[r2SCAN meta-GGA] Zr₆₃N₃₇ glass (remark: a learned potential made the glass; some cells are partly ordered): 300 K resistivity by the Kubo-Greenwood (KG) method = 267 μΩ-cm
[r2SCAN meta-GGA] La₄AgAu₃ (Pm, No. 6): reflectance (λ = 450 nm) = 45 %, reflectance (λ = 550 nm) = 58 %, reflectance (λ = 633 nm) = 62 %, reflectance (λ = 650 nm) = 62 %
[r2SCAN meta-GGA] K₂Mg₂Si₂O₇ (P3̄1m, No. 162) (remark: without LO-TO splitting): highest optical phonon frequency at Γ = 933 cm^-1
[r2SCAN meta-GGA] Ag₃Sb (Pmmn, No. 59), (010) facet, a half-occupied layer of AgSb termination above 2 Ag: azimuthally averaged tensile surface stress = 1.3 N/m
[r2SCAN meta-GGA] La2Co3 (Cmce): bulk modulus = 64 GPa
[r2SCAN meta-GGA] Sr₂Pt₃AuGe₄ (P4̄m2, No. 115): Sr-4d N(E_F) per eV per Sr atom = 0.39, Pt-5d N(E_F) per eV per Pt atom = 0.28, Au-5d N(E_F) per eV per Au atom = 0.14, Ge-4s N(E_F) per eV per Ge atom = 0.040, Ge-4p N(E_F) per eV per Ge atom = 0.45
[DFT (PBEsol)] Sr2MgO2I2 (C2/m): mean atomic volume = 24 Å³ per atom
[r2SCAN+rVV10 with HSE06 band edges] MgBe2Te3 (Cc), Mg vacancy, in the growth that favours it most (remark: further charges may be stable): defect formation energy E^f for a mid-gap Fermi level = 0.67 eV
[r2SCAN meta-GGA] V₄Mo₃Ru (Pmmm, No. 47): bulk modulus = 247 GPa
[r2SCAN+rVV10] Fm-3m NaF(100) on Fm-3m MgS(100): work of separation (WoS) = 0.318 J/m^2, shortest interatomic distance across the interface = 2.08 Å, interfacial dipole energy = -2.17 eV
[r2SCAN+U] Na₂BaMn(PO₄)₂ (P3̄m1, No. 164): net magnetic moment per magnetic atom with unconstrained spin directions = 0.00 μB
[DFT (PBEsol)] GaAl₄N₅ (I4̄, No. 82): bulk modulus = 199 GPa
[HSE06, with r2SCAN's spin-orbit correction] InGeSe (R3̄m, No. 166): calculated photodiode band gap = 0.73 eV
[DFT-LDA] TiV3C2Ge2 (P3m1), neutral V vacancy (site 3 of 3), 32-atom cell, from the pure elements (remark: doubtful: it includes the strain energy of another functional's geometry): E_form = 3.6 eV
[r2SCAN meta-GGA] Cu7Ag (I4/mmm): minimum Cu–Cu interatomic distance = 2.52 Å, Cu–Ag nearest-neighbor distance = 2.59 Å
[r2SCAN meta-GGA] Rb3IF8 (P63mc): ΔE_f = -2.4 eV/atom